First-principles data

* Lu4Hf3O12 (P-1): DFT-r2SCAN first-neighbor distance r(Hf–O) 2.04 Å, first-neighbor distance r(Lu–O) 2.17 Å
* monoclinic K3CePa2Te6 (C2/m): r²SCAN+rVV10 absolute local spin moment on Ce including SOC 1.21 μ_B, absolute local spin moment on Pa including SOC 1.36 μ_B, total spin moment (SOC included) 4.81 μB per formula unit
* orthorhombic SrCa2WN4 (Pbca): DFT-r2SCAN (remark: without LO-TO splitting) highest-frequency Γ mode without LO–TO splitting 927 cm⁻¹
* hexagonal Sc3Ru2RhSn3 (P-62m): DFT-r2SCAN formation enthalpy -0.7 eV/atom
* monoclinic K2MgHfSe4 (P2/m): r²SCAN+rVV10 me* (DOS) 1.4 m_0, 300 K effective density of conduction-band states NC 4.1e+19 cm⁻³, energy of the next conduction band above the lowest one 1.24 eV, effective mass of a hole (m*h) 0.88 m_0, mdh* 2.0 m_0, effective DOS Nv (T = 300 K) 6.9e+19 cm⁻³
* tetragonal Ta2WGa2 (P4/mbm): DFT-r2SCAN DOS at the Fermi level (SOC included) 0.24 per eV per atom
* tetragonal SrAuZn3 (I4mm), Vac(Sr)^×, vs. pure elements, 25 atoms/cell: DFT-PBEsol ΔEf 3.2 eV
* pyrite-type ruthenium oxide: DFT-r2SCAN (remark: The state that began with all its spins parallel has lost its moments, and lies 5.9 meV per spin above this order in r2SCAN, which is far less than parallel spins do in the model. So its spins don't follow the model, and none of these values can be relied on) Curie-Weiss temperature θCW -679 K, magnon bandwidth W 367 meV, maximum magnon velocity 140 km/s
* bixbyite indium sesquioxide, Cd(In), position 24d, fractional coordinates 0.28, 0, 0.25, growth limit with the lowest E_form for this defect: r²SCAN with HSE06 band edges formation energy with the Fermi level at midgap 1.73 eV
* monoclinic PtTe2I (C2/m): r²SCAN+rVV10 first-neighbor distance r(Pt–Te) 2.69 Å, first-neighbor distance r(Te–I) 3.47 Å
* tetragonal Mg2SnSiP4 (I-4), 300 K: DFT-r2SCAN force from third-order IFCs as % of that from second-order IFCs at classical thermal displacements 17, four-phonon percentage of the total scattering rate of heat-carrying phonons 6, percentage of lattice thermal conductivity from wave-like tunnelling 1
* phenakite-type lithium tetrafluoroberyllate: rVV10 unit-cell parameter a 13.354 Å, cell length c 8.934 Å [measured: a = 13.29, c = 8.91 Å (Be2SiO4 type, single crystal, hexagonal cell, single-crystal X-ray diffraction)]
* Fe2Pd9Sn (P4/mmm): DFT-r2SCAN principal component of the electric field gradient at the iron site 0.13 ×10²¹ V/m², ηQ(Fe) 0.00
* monoclinic CaMgNbO4F (C2/c): DFT-r2SCAN theoretical VBM–CBM gap 5.4 eV
* LaPtO3 (Pbcm), (010) surface, ending in LaO2 over Pt: DFT-r2SCAN mean in-plane tensile surface stress 1.5 N/m
* La8In3 (C2/m): DFT-r2SCAN elastic constant C11 55.0 GPa, elastic constant C12 27.1 GPa, elastic constant C13 18.7 GPa, elastic constant C22 65.7 GPa, elastic constant C23 33.6 GPa, elastic constant C33 46.7 GPa